Calculated properties

EuPO4 (I41/amd) (U: 5, valence: 3) was studied in r2SCAN+U, with Eu³⁺ and U = 5 eV, where its highest filled 4f level in r2SCAN+U equals -3.6 eV and its energy position of the first unoccupied 4f state from r²SCAN+U equals 2.2 eV.